RhZn6 in Fm-3m was studied in r2SCAN, where its λ at the reflectance dip equals 540 nm and its reflectance at the dip minimum equals 41 %.
The 119Sn Mössbauer spectrum of SnH₂F₄ in Cc was studied in r²SCAN+rVV10, where its Sn isomer shift δ (vs. CaSnO₃ or SnO₂) equals 3.77 mm/s, its Sn quadrupole splitting equals 1.97 mm/s, its electric field gradient (EFG) Vzz at tin nuclei equals -23.2 ×10²¹ V/m² and its tin electric field gradient (EFG) asymmetry parameter equals 0.37.
Within HISS, a (100) film of Mg₂Ru₂Sn (film thickness ~10 Å, plane indexed on the ordered lattice, Ag replacing the outermost Mg atoms) (remark: doubtful: the cells may be in different spin or electronic states, so their differences needn't come from the stated change) is found to have a work function of 4.31 eV.
Within r2SCAN, ordered Ta₀.₅Nb₁.₅P₃O₁₂ in R3 is found to have an electron effective mass mn* (density of states) of 10 m_e, an effective conduction band density of states (300 K) of 8.5e+20 cm⁻³, an energy separation to the next conduction band of the same spin of 0.00 eV, an opposite-spin CB edge relative to the overall CB minimum of 0.31 eV, an effective mass of holes of 18 m_e and a m*_DOS,h of 7.2 m_e.
the iridium(001)–Ta-terminated ε-TaN-type tantalum nitride (0001) interface was studied in r²SCAN+rVV10, where its interfacial separation equals 1.92 Å.
LaRh₂B in P6₂22 was studied in r2SCAN, where its N(EF) equals 0.44 per eV per atom.
Cu₂CdGeSe₃S in Cm was studied in r²SCAN+SOC (remark: The undoped crystal's own electrons and holes change the coefficient by 10 μV/K or more up to 10¹⁹ per cm³ at 600 K and up to 10²⁰ at 900 K, and the second set's often at heavier doping and lower temperature too. Those values, of which some even have their sign reversed, hang on the gap, and on giving electrons and holes the same relaxation time. r2SCAN usually makes a gap too narrow. HSE06 gives these bands a gap of 0.97 eV), where its intrinsic conductivity per unit relaxation time (σ/τ) along the best-conducting principal axis at T = 300 K equals 0.0073 ×10¹⁸ per Ω m s, its intrinsic conductivity per unit relaxation time (σ/τ) along the best-conducting principal axis at T = 600 K equals 0.29 ×10¹⁸ per Ω m s, its intrinsic conductivity per unit relaxation time (σ/τ) along the best-conducting principal axis at T = 900 K equals 1.2 ×10¹⁸ per Ω m s, its undoped σ/τ along the second-best conducting axis at 300 K equals 0.0058 ×10¹⁸ per Ω m s, its undoped σ/τ along the second-best conducting axis at 600 K equals 0.24 ×10¹⁸ per Ω m s and its undoped σ/τ along the second-best conducting axis at 900 K equals 1.0 ×10¹⁸ per Ω m s.
BaCaGeO4 in P21/m was studied in HSE06, where its theoretical energy band gap equals 5.47 eV.